formula, space group, case, method, remark, E_vac − E_CBM [eV]
AlAgSe2 (1 0 1), P42/m, 4.3 Å thick film, GGA-PBEsol, -, 3.52
CsHSe, -, "slab model of the (100) surface, ≈10-Å-thick layer, indices in the ordered crystal's lattice basis", GGA-PBEsol, -, 1.51
SeS (1 3 3), Fddd, "terminated by SeS over SeS and SeS, from the bulk band edges", HSE, -, 3.63
Ni3Nd4O8 (1 0 1), I4/mmm, "terminated by NiO over O, from the bulk band edges", r2SCAN+U, 4f levels left out, 3.65
orthorhombic SnCdO3 (1 0 0), -, 5.6 Å thick film, HSEsol, -, 4.67
Pd3As2O8 (1 1 -1), P-1, "terminated by O over O and As, from the bulk band edges", r²SCAN, -, 5.58
AlF3, Cmcm, "(010) surface, ending in half a plane of Al over F, from the bulk band edges", r²SCAN, -, 2.76
TlAlS2O8 (01-12), P-3m1, "terminated by O over O, S, 2 O, O, TlAl, O and S, from the bulk band edges", HSE, -, 1.85
WRb2S4 (0 0 1), Pnma, "terminated by Rb over 2 S, from the bulk band edges", HSE, -, 2.74
V2MnCs2O6Br2 (0 1 0), Cmm2, "terminated by O over Cs, from the bulk band edges", r2SCAN+U, -, 2.93
In4ScN5 (1 0 0), I4/m, 14.6 Å thick film, GGA-PBEsol, -, 4.33
Ga2Mn2Se5, -, free-standing 2D crystal, HSE, not the ground state; doubtful, 3.89